Computed values

Q: What does r2SCAN meta-GGA give for orthorhombic MnPd6Al5 [Cmmm, no. 65]?
A: The magnetization M is 0.0 μ_B/atom.

Task: estimate the DFT (PBEsol) result for rhombohedral CoPt3Ni3(11-20) surface [R3m, no. 160] (4.0 Å film).
Answer: magnetization M 0.8 μ_B/atom

Task: estimate the r²SCAN+rVV10 result for monoclinic Tl3YPu2S6 [C2/m, no. 12].
Answer: magnetization M 0.0 μ_B/atom

Task: estimate the r2SCAN meta-GGA result for Li2ZnGeS4 [I-4].
Answer: magnetization M 0.0 μ_B/atom

Q: What does DFT (PBEsol) give for hexagonal Co3Ni [P6_3/mmc, no. 194] (-0.8% uniaxial strain along [1-100])?
A: The magnetization M is 1.4 μ_B/atom.

Q: What does r2SCAN meta-GGA give for triclinic Ba2MnAlN3 [P-1, no. 2]?
A: The magnetization M is 0.0 μ_B/atom.

Q: What does HSE06+D3 give for tetragonal ordered Cd0.2Zn0.8Se [I-4m2, no. 119]?
A: The magnetization M is 0.0 μ_B/atom.

Q: What does r2SCAN meta-GGA give for trigonal LaCuS2 [P3m1, no. 156]?
A: The magnetization M is 0.0 μ_B/atom.